{"formula": "Mn3Sc2", "sg": "Cmce, no. 64", "xc": "DFT-r2SCAN", "resistivity times mean free path along worst axis [×10⁻¹⁶ Ω m²]": 37.1}
{"formula": "Ga2Cu2YMg", "sg": "P-3m1, no. 164", "xc": "vdW-DF3-opt2", "density of states within about 0.2 eV of the Fermi level [states/eV per atom]": 0.503}
{"formula": "ZnHgTe2", "sg": "I-42d, no. 122", "xc": "DFT-r2SCAN", "volume [Å³/atom]": 31.8}
{"formula": "P63mc ZnO(11-20) on I4/mmm BaO2(001)", "xc": "r2SCAN+rVV10", "work of separation [J/m²]": 1.29, "shortest distance across [Å]": 2.10, "interface dipole [eV]": 1.77}
{"formula": "interface of Si0.59375Ge0.34375Sn0.0625 with Ge, coherently strained to (110)-oriented Ge", "xc": "HSE06+SOC", "electron barrier from the first layer into the second [eV]": 0.160, "hole barrier from the first layer into the second [eV]": -0.341, "theoretical first layer's gap [eV]": 0.897, "theoretical second layer's gap [eV]": 0.716}
{"formula": "amorphous Sr2Y2O5 on top of GaN", "xc": "DFT-r2SCAN", "remark": "a learned potential made the glass", "insulator density [g/cm³]": 4.574, "insulator's optical permittivity": 3.481}
{"formula": "OsTa5", "sg": "P4/mmm, no. 123", "xc": "DFT-r2SCAN", "density [g/cm³]": 17.52, "mean distance to the nearest neighbour [Å]": 2.809, "lattice constant a [Å]": 3.225, "lattice constant c [Å]": 9.978, "mean distance from the Os site to its 8 nearest neighbours [Å]": 2.778}
{"formula": "GaCuIrMg", "sg": "F-43m, no. 216", "xc": "DFT-r2SCAN", "absorption of a small sphere in water (400 to 700 nm) [μm²/μm³]": 26, "absorption of a small sphere in water (700 to 1350 nm) [μm²/μm³]": 3.6}